crystal  space group  case  functional  E_surf [J/m²]
CaAuGa6(001) slab  #123  terminated by a half-occupied layer of Au over 2 Ga  r2SCAN  1.03
TaNb2B2(310) slab  #127  -  r2SCAN  3.51